GaIn3As4 (space group P-3m1); CHGNet 0.3.0 (machine-learned potential); cell volume V 186.6 Å³; number of formula units Z 1
rock-salt scandium antimonide (space group Fm-3m); HSE06 hybrid DFT; cell volume V 201.8 Å³; number of formula units Z 4
YScGa6 (space group P4/mmm); DFT-LDA; cell volume V (Z = 1) 135.8 Å³
TiTaIn2 (space group P4/mmm); DFT (PBEsol); cell volume V (4 atoms) 74.60 Å³; volume per atom 18.65 Å³